## CaAu2GeS4 (I222)
hybrid DFT (HSE06) results
calculated single-layer band gap: 3.02 eV